Calculated properties

## RhPd5 [P4/mmm, #123], (1 0 1) face, 10.6 Å film
DFT (PBEsol) results
work function: 4.95 eV

## Mg5ZnSn [P4/mmm, #123], 119Sn Mössbauer spectrum
r2SCAN meta-GGA results
Sn IS vs. CaSnO3 or SnO2: 1.94 mm/s
ΔEQ(Sn): 0.27 mm/s
EFG Vzz (Sn): -3.29 ×10²¹ V/m²
EFG asymmetry parameter η at the Sn site: 0.00

## Y2Sc4Ga3C3 [C2/c, #15]
r2SCAN meta-GGA results
first-neighbor distance r(Sc–C): 2.25 angstrom
first-neighbor distance r(Y–C): 2.49 angstrom
shortest Ga–Ga bond length: 2.90 angstrom

## In2GaSn3 [C2/m, #12]
r2SCAN meta-GGA results
Ga 4p orbital occupancy per atom: 2.1
occupied Ga 4p band centre relative to EF: -3.68 eV
Sn 5s orbital occupancy per atom: 1.4
occupied Sn 5s band centre relative to EF: -6.93 eV
Sn 5p orbital occupancy per atom: 2.4
occupied Sn 5p band centre relative to EF: -2.87 eV